- Ga2O7Sb2Sr in No. 155: HSE06 hybrid DFT cell volume V (hexagonal axes) 615.2 Å³, number of formula units Z 3
- MgRh4Y in No. 216: r2SCAN meta-GGA cell volume V 402.0 Å³, number of atoms in the cell 24
- hafnium disilicide in No. 70: r2SCAN meta-GGA cell volume V (24 atoms) 383.3 Å³
- CCaSeZr in No. 156: r²SCAN+SOC cell volume V 105.0 Å³, number of atoms in the cell 4
- AuIn in No. 141: WC cell volume V (Z = 4) 161.8 Å³
- A15 IrV3: WC cell volume V 106.8 Å³, number of atoms in the cell 8
- H6InSb in No. 225: DFT (PBEsol) cell volume V 481.7 Å³, number of atoms in the cell 32
- Ir6TaZr in No. 225: r2SCAN meta-GGA cell volume V 483.5 Å³, number of atoms in the cell 32
- Cd2SSe2TeZn2 in No. 38: BEEF-vdW cell volume V 444.0 Å³, number of atoms in the cell 16
- 2H-tungsten diselenide in No. 194: PBE+D3(BJ) cell volume V 118.8 Å³, number of formula units Z 2, volume per atom 19.80 Å³
- T′-phase neodymium cuprate: AM05 cell volume V 188.0 Å³, number of atoms in the cell 14
- magnesium orthosilicate in No. 139: MACE-MPA-0 (machine-learned potential) cell volume V 131.9 Å³, number of atoms in the cell 14
- ilmenite sodium antimonate in No. 148: r²SCAN+rVV10 cell volume V (hexagonal axes) 383.1 Å³, number of atoms in the cell 30, volume per atom 12.77 Å³
- AlB2GaN4 in No. 160: DFT (PBEsol) cell volume V (hexagonal axes) 200.6 Å³, number of atoms in the cell 24
- zinc-blende gallium bismuthide: SCAN cell volume V (8 atoms) 251.8 Å³
- tetragonal lanthanum vanadate: r2SCAN meta-GGA cell volume V 364.6 Å³, number of atoms in the cell 24, volume per atom 15.19 Å³